formula & symmetry & case & method & remark & result \\
\hline
cubic ErNaCs$_2$Cl$_6$ & #225 & hole carriers & DFT-HSE06 & - & Seebeck coefficient (1e+18 cm⁻³ doping, 300 K) 743 μV K⁻¹; Seebeck coefficient (1e+19 cm⁻³ doping, 300 K) 545 μV K⁻¹; Seebeck coefficient (1e+20 cm⁻³ doping, 300 K) 346 μV K⁻¹; Seebeck coefficient (1e+21 cm⁻³ doping, 300 K) 151 μV K⁻¹ \\
orthorhombic GaCuY & #62 & - & DFT-r2SCAN & - & Ga-site V$_{zz}$ 6.87 ×10²¹ V/m²; η of the EFG at Ga 0.07; modulus of the gallium nuclear quadrupole coupling e²Qq/h 28.4 MHz; highest zero-field quadrupole resonance frequency of the Ga nuclei 14.2 MHz \\
monoclinic Sn$_4$AsI$_2$Br$_3$ & #12 & - & mBEEF & doubtful: it includes the strain energy of another functional's geometry & E$_{form}$ -0.5 eV per atom \\
monoclinic AuCa$_3$Ge$_3$ & #12 & - & DFT-r2SCAN & - & elastic tensor component C$_{44}$ 46.1 GPa; elastic tensor component C$_{55}$ 38.2 GPa; elastic tensor component C$_{66}$ 36.4 GPa; elastic tensor component C$_{15}$ 10.9 GPa; elastic tensor component C$_{25}$ 4.7 GPa; elastic tensor component C$_{35}$ 10.0 GPa \\